Crystal; Symmetry; Theory; Result
Sc4Rh7Ge6; Im-3m; DFT (r2SCAN); "plasma frequency 2.9 eV; root mean square electron velocity on the Fermi surface 0.32 ×10⁶ m/s; electronic density of states N(E_F) for both spin directions 0.48 per eV per atom; dimensionless electron–phonon coupling (EPC) strength λ 0.31; transport electron-phonon coupling constant 0.33; λ_tr-weighted median phonon energy 19 meV"
Hf2Zr2C3; C2/m; DFT (r2SCAN); "plasma frequency 3.7 eV; root mean square electron velocity on the Fermi surface 0.49 ×10⁶ m/s; ω_log 33 meV; λ-weighted rms phonon frequency √⟨ω²⟩ 46 meV; λ⟨(ħω)²⟩ 690 meV²; energy below which phonons contribute 50% of the EPC constant λ 28 meV"